With G0W0@r²SCAN, we obtain for 2D layered perovskite cesium antimony iodide (after r2SCAN+rVV10 structural relaxation) a calculated lowest direct bandgap of 2.41 eV.
With r2SCAN meta-GGA, we obtain for Ba2PdZn7 intermetallic [P-4m2] an interband part of Im ε(ω) at a photon energy of 0.5 eV of 105, an interband part of Im ε(ω) at a photon energy of 0.75 eV of 57, an interband part of Im ε(ω) at a photon energy of 1 eV of 39, an interband part of Im ε(ω) at a photon energy of 1.25 eV of 29, an interband part of Im ε(ω) at a photon energy of 1.5 eV of 21 and an interband part of Im ε(ω) at a photon energy of 2 eV of 12.
Calculations on As vacancy in PtSi3As2 [P1] (site 1a at 0.94 0.56 0.59) with r²SCAN with HSE06 band edges (remark: further charges may be stable) yield a (0/−1) CTL above the VBM of 0.40 eV and a (0/−1) CTL below the CBM of 0.36 eV.
With r2SCAN meta-GGA, we obtain for the potassium silver sulfide K2Ag4S3 [C2/m] a n(K 3p) per atom summed over filled states of 6.0, a mean energy of the filled potassium 3p states measured from the valence band edge of -14.06 eV, a n(Ag 4d) per atom summed over filled states of 9.8, a mean energy of the filled silver 4d states measured from the valence band edge of -4.11 eV, a n(S 3p) per atom summed over filled states of 5.1 and a mean energy of the filled sulfur 3p states measured from the valence band edge of -2.75 eV.